cubic AlYF$_{6}$ (Fm-3m, #225), Ti-on-Al substitution | r2SCAN with HSE06 band edges | Franck–Condon shift for hole capture at charge 0 1.71 eV | mean phonon energy E$_{ph}$ for capture of a hole by the 0 charge state 78 meV | lower bound on the HR factor for hole capture at charge 0 21.8 | emission FWHM at room temperature for hole capture in charge state 0 0.90 eV
rhombohedral YCsS$_{2}$ (R-3m, #166) | r²SCAN | mean atomic volume 29 Å³/atom
tetragonal In$_{2}$CdGeAs$_{4}$ (I-42m, #121) | GW (G0W0 from HSE06) | computed VBM–CBM gap 0.6 eV
monoclinic CuW$_{7}$ (C2/m, #12) | HISS | computed VBM–CBM gap 0.0 eV
Mg2BeZn2Te5 (I-4m2), -1.6% uniaxial strain along [110] | r²SCAN | elastic strain energy 0.889 meV/atom | σ$_{uniaxial}$ (tensile > 0) -0.589 GPa
Sc12Pt6In (Im-3) | r²SCAN | main component V$_{zz}$ of the EFG tensor at Sc 1.95 ×10²¹ V/m² | asymmetry parameter of the electric field gradient at Sc 0.05 | Sc quadrupolar coupling constant C$_{Q}$ (absolute value) 10.4 MHz | highest pure quadrupole resonance frequency of scandium 2.22 MHz | main component V$_{zz}$ of the EFG tensor at In 0.00 ×10²¹ V/m²
tetragonal GaLa$_{2}$Te (P4/mmm, #123) | GGA-PBEsol | C13 13.68 GPa | C33 145.8 GPa | C44 14.48 GPa | direction-averaged ω$_{p}$ 3.184 eV | in-plane Drude plasma frequency 2.985 eV | ω$_{p}$ ∥ c 3.548 eV
monoclinic Bi$_{2}$W$_{3}$O$_{16}$Te$_{2}$ (C2/c, #15) | r²SCAN | main component V$_{zz}$ of the EFG tensor at Bi -27.0 ×10²¹ V/m² | asymmetry parameter of the electric field gradient at Bi 0.94 | Bi quadrupolar coupling constant C$_{Q}$ (absolute value) 276 MHz | highest pure quadrupole resonance frequency of bismuth 42.5 MHz | main component V$_{zz}$ of the EFG tensor at Te -53.1 ×10²¹ V/m² | asymmetry parameter of the electric field gradient at Te 0.48
trigonal Pd$_{2}$PtFe$_{9}$(0001) surface (P-3m1, #164), 6.4-Å-thick slab | PBEsol+DMFT | maximum long-time d-shell magnetic moment in the paramagnetic phase 2.528 Bohr magnetons | largest unscreened (instantaneous) d-shell local moment 2.764 Bohr magnetons
MgTi4N5 (I4/m), elements: metals | r2SCANh | formation energy of the most stable exchange antisite pair 0.10 eV
monoclinic ScBiSe$_{3}$ (P2$_{1}$/m, #11) | r2SCAN shifted to the HSE06 gap + spin-orbit coupling | RI (long-wavelength limit) 3.32 | ε$_{inf}$ 11.0 | index of refraction at 589 nm 3.86 | long-wavelength refractive-index anisotropy 0.267 | Δn(589 nm) 0.695 | direct absorption onset at α = 1 μm⁻¹ 1.39 eV
monoclinic RhTl$_{2}$KCl$_{6}$ (P2$_{1}$/c, #14) | r2SCAN+rVV10 | enthalpy of formation -1.3 eV per atom
orthorhombic InLa$_{4}$Ge$_{3}$ (Pmm2, #25) | r²SCAN | In 5p orbital occupancy per atom 2.0 | centre of gravity of the occupied In 5p states with respect to the Fermi energy -1.73 eV | Ge 4s orbital occupancy per atom 1.4 | centre of gravity of the occupied Ge 4s states with respect to the Fermi energy -8.31 eV | Ge 4p orbital occupancy per atom 2.8 | centre of gravity of the occupied Ge 4p states with respect to the Fermi energy -2.25 eV
tetragonal GaCoGe (P4/nmm, #129) | r²SCAN | vibrational free energy F$_{vib}$ at T = 50 K 33 meV/atom | vibrational free energy F$_{vib}$ at T = 100 K 30 meV/atom | vibrational free energy F$_{vib}$ at T = 200 K 14 meV/atom | vibrational free energy F$_{vib}$ at T = 298 K -13 meV/atom | vibrational free energy F$_{vib}$ at T = 600 K -138 meV/atom | vibrational free energy F$_{vib}$ at T = 1000 K -364 meV/atom
tetragonal CuAgHf$_{2}$ (P4mm, #99) | r²SCAN | bulk resistivity at room temperature 18 μΩ cm
orthorhombic NiCo$_{3}$V$_{2}$ (Cmmm, #65), at a pressure of 10 GPa | HSE | lowest ω$_{opt}$(Γ) (< 0 if imaginary) 126.0 cm^-1